First-principles data

Q: What does r²SCAN give for Fe5Ni3 in I4/mmm?
A: The unit cell volume (Z = 2) is 184.4 Å³.

Task: estimate the r²SCAN+rVV10 result for BiSc2Se5 in C2/m.
Answer: volume of the conventional unit cell (Z = 4) 832.3 Å³ and volume per atom 26.01 Å³

Q: What does EAM (force field) give for Pd2AuMg in P4_2/mmc?
A: The unit-cell volume (Z = 4) is 271.4 Å³.

Task: estimate the SevenNet-0 (machine-learned potential) result for LiBiS2 in R-3m.
Answer: unit cell volume (hexagonal axes) 261.4 Å³ and number of atoms in the cell 12

Task: estimate the MACE-MPA-0 (machine-learned potential) result for Mg3CdO4 in Pm-3m.
Answer: cell volume V 87.64 Å³ and number of formula units Z 1

Q: What does PBEsol give for frankdicksonite (BaF2)?
A: The unit-cell volume is 235.8 Å³ and the number of formula units Z is 4.

Q: What does r²SCAN+D4 give for Pt3Se4 in R-3m?
A: The unit-cell volume (hexagonal axes) is 422.3 Å³, the number of atoms in the cell is 21 and the volume per atom is 20.11 Å³.

Q: What does r²SCAN+rVV10 give for MgBr2 in R-3m?
A: The unit cell volume (hexagonal axes) is 239.1 Å³ and the number of atoms in the cell is 9.

Task: estimate the HSE06 result for H4MnSb3NS6 in R3.
Answer: volume of the conventional unit cell (hexagonal axes) 912.4 Å³ and number of formula units Z 3

Q: What does r²SCAN+D4 give for In3AlP4 in I-42m?
A: The conventional cell volume is 385.0 Å³ and the number of formula units Z is 2.

Q: What does r²SCAN give for Ga5TiO4 in P2_1/c?
A: The unit-cell volume (Z = 4) is 586.0 Å³ and the volume per atom is 14.65 Å³.

Task: estimate the PET-OMat-S (machine-learned potential) result for TiS2 in Pca2_1.
Answer: volume of the unit cell (Z = 4) 211.1 Å³

Task: estimate the SevenNet-l3i5 (machine-learned potential) result for MoNb2N3 in C2/m (remark: doubtful: it relaxed to a cell whose proportions differ from the given one's by over 8%).
Answer: unit cell volume 262.1 Å³ and number of formula units Z 4

Task: estimate the PBEsol result for Mn2Ni2PdCu in I4mm.
Answer: cell volume (24 atoms) 295.2 Å³

Q: What does PBEsol+D3(BJ) give for Al4PN2Sb in P-4m2?
A: The unit cell volume is 125.7 Å³ and the number of atoms in the cell is 8.

Task: estimate the optB86b-vdW result for ScP5 in P2_1/m.
Answer: cell volume V (Z = 2) 220.4 Å³

Task: estimate the r²SCAN+SOC result for galena (PbS) in Fm-3m.
Answer: unit cell volume (8 atoms) 212.0 Å³

Task: estimate the mBEEF result for LaNiGa3 in I4mm.
Answer: volume of the conventional unit cell 184.6 Å³ and number of atoms in the cell 10

Q: What does MACE-MPA-0 (machine-learned potential) give for thoreaulite (Ta2SnO6)?
A: The volume of the conventional unit cell (Z = 4) is 483.4 Å³ and the volume per atom is 13.43 Å³.

Q: What does r²SCAN+rVV10 give for LiSiBO4 in I-4?
A: The unit-cell volume (Z = 2) is 130.1 Å³ and the volume per atom is 9.290 Å³.

Q: What does GFN1-xTB (tight binding) give for wurtzite BAs in P63mc?
A: The unit cell volume (4 atoms) is 52.26 Å³.

Q: What does PET-OMat-S (machine-learned potential) give for LiNbO3 in P4mm?
A: The unit cell volume is 66.32 Å³ and the number of atoms in the cell is 5.

Task: estimate the MACE-MPA-0 (machine-learned potential) result for BaCo2Si2 in I4/mmm.
Answer: unit-cell volume 192.5 Å³, number of atoms in the cell 10 and volume per atom 19.25 Å³

Q: What does r²SCAN+rVV10 give for Na2PdCl5 in P-1?
A: The unit cell volume is 375.5 Å³ and the number of formula units Z is 2.